First-principles data

KNi2Se2 [I4/mmm] by SevenNet-0 (machine-learned potential) -> unit cell volume (10 atoms) 209.0 Å³
wurtzite ZnTe [P63mc] by bond-order (force field) -> conventional cell volume 109.6 Å³, number of atoms in the cell 4